| Compound | Symmetry | System | Theory | Remark | Result |
|---|---|---|---|---|---|
| cubic TaCo₄Ag | F4̄3m | neutral Ag monovacancy (VAg), 24-atom cell | PBEsol | - | DOS near E_F (about ±0.4 eV) 1.323 states/eV per atom; spin polarisation in the vicinity of the Fermi level -45.87 %; total spin moment per cell 12.68 μB; maximum site-projected spin moment 1.026 μB |
| U2ReGe10 | P4/mmm | - | r2SCAN | - | computed band gap 0.00 eV |
| LaHfTa3O11 | C2 | - | r2SCAN | - | bulk-to-shear modulus ratio 2.66; longitudinal sound velocity 5.75 km/s; shear sound velocity 2.88 km/s; mean sound speed 3.23 km/s; Debye temperature 406 K; minimum phonon thermal conductivity 1.1 W/m·K |
| SrN3F | P21/m | - | BEEF-vdW | doubtful | hole effective mass m_h* harmonically averaged over directions 2.716 m₀ |
| cubic Ba₂CeTcO₆ | Fm3̄m | - | PBEsol | - | atomic volume 14.8 Å³/atom |
| orthorhombic SrIn₂GeO₆ | Cmmm | - | r2SCAN | - | mass density 5.93 g/cm3; energy relative to competing phases 271 meV atom⁻¹; cohesive energy 4.69 eV per atom |
| chalcopyrite cadmium silicon phosphide | - | - | LDA | without LO-TO splitting | top zone-centre optical mode 482 cm-1 |
| orthorhombic YCuSnS₃ | Ama2 | - | PET-OMat-S (machine-learned potential) | - | softest optical mode frequency at q = 0 (negative if unstable) 53.47 cm-1 |
| tetragonal MgInAl | P4/nmm | neutral antisite Al on the In sublattice (AlIn), 54-atom cell, from the pure elements | r²SCAN+SOC | doubtful: it includes the strain energy of another functional's geometry | ΔE_f 0.35 eV |
| tetragonal ordered Cd₀.₅Zn₀.₅SiP₂ | I4̄ | As atom occupying a Si lattice site (AsSi), site 2b at 0 0 0.5 | HSE06 | - | (+/0) donor level above the valence band 1.70 eV; donor ionization energy (+/0) 0.43 eV; acceptor ionization energy (0/-) 1.93 eV; (0/-) acceptor level below the conduction band 0.20 eV |
| rhombohedral Sr₃Fe₂(SeO₃)₆ | R3̄c | - | r²SCAN+U | - | rms thermal displacement of Sr atoms parallel to c at 298 K 0.109 Å; rms displacement of Sr perpendicular to c at 298 K 0.091 Å; rms thermal displacement of Fe atoms parallel to c at 298 K 0.094 Å; rms displacement of Fe perpendicular to c at 298 K 0.080 Å; rms thermal displacement of Se atoms parallel to c at 298 K 0.094 Å; rms displacement of Se perpendicular to c at 298 K 0.091 Å |
| TiHfV2N4 | P3m1 | - | r2SCAN | - | atomic volume 11.3 Å³/atom |